Simulation summary

At the r²SCAN level, CdCoY2C in P4/mmm shows an EFG Vzz (Y) of -12.8 ×10²¹ V/m², a η of the EFG at Y of 0.33, an EFG Vzz (Co) of -8.78 ×10²¹ V/m², a η of the EFG at Co of 0.00, an unsigned quadrupole coupling constant (QCC) of Co of 89.2 MHz and a maximum cobalt nuclear quadrupole resonance (NQR) frequency of 19.1 MHz.
According to r²SCAN+U, CrCu6O8 in Fm-3m has an EFG Vzz (Cu) of 3.17 ×10²¹ V/m², a η of the EFG at Cu of 0.70, an unsigned quadrupole coupling constant (QCC) of Cu of 16.9 MHz, a maximum copper nuclear quadrupole resonance (NQR) frequency of 9.10 MHz, an EFG Vzz (Cr) of 0.44 ×10²¹ V/m² and a η of the EFG at Cr of 0.65.
At the r²SCAN+rVV10 level, TlAuZrTe3 in P21/m shows an EFG Vzz (Tl) of 7.96 ×10²¹ V/m², an EFG Vzz (Zr) of -4.31 ×10²¹ V/m², a η of the EFG at Zr of 0.17, an unsigned quadrupole coupling constant (QCC) of Zr of 18.3 MHz and a maximum zirconium nuclear quadrupole resonance (NQR) frequency of 5.47 MHz.
At the r²SCAN+rVV10 level, MgEuCsTe3 in Cmcm shows an EFG Vzz (Cs) of 2.21 ×10²¹ V/m², a η of the EFG at Cs of 0.10, an unsigned quadrupole coupling constant (QCC) of Cs of 0.183 MHz, a maximum cesium nuclear quadrupole resonance (NQR) frequency of 0.039 MHz, an EFG Vzz (Eu) of 1.93 ×10²¹ V/m² and a η of the EFG at Eu of 0.89.
At the r²SCAN level, SrCaGa4 in Immm shows an EFG Vzz (Sr) of -0.56 ×10²¹ V/m², a η of the EFG at Sr of 0.25, an unsigned quadrupole coupling constant (QCC) of Sr of 4.14 MHz, a maximum strontium nuclear quadrupole resonance (NQR) frequency of 0.686 MHz, an EFG Vzz (Ca) of 0.08 ×10²¹ V/m² and a η of the EFG at Ca of 0.12.
At the r²SCAN level, RbB3O5 in C2/c shows an EFG Vzz (Rb) of -8.58 ×10²¹ V/m², a η of the EFG at Rb of 0.32, an unsigned quadrupole coupling constant (QCC) of Rb of 27.7 MHz and a maximum rubidium nuclear quadrupole resonance (NQR) frequency of 14.1 MHz.
At the r²SCAN level, Ti3VPt12 in P4/mmm shows an EFG Vzz (V) of 1.55 ×10²¹ V/m², a η of the EFG at V of 0.00, an unsigned quadrupole coupling constant (QCC) of V of 1.94 MHz and a maximum vanadium nuclear quadrupole resonance (NQR) frequency of 0.417 MHz.
According to r²SCAN, AlMg3Sc4 in R-3m has an EFG Vzz (Al) of -0.11 ×10²¹ V/m², a η of the EFG at Al of 0.00, an unsigned quadrupole coupling constant (QCC) of Al of 0.403 MHz and a maximum aluminum nuclear quadrupole resonance (NQR) frequency of 0.121 MHz.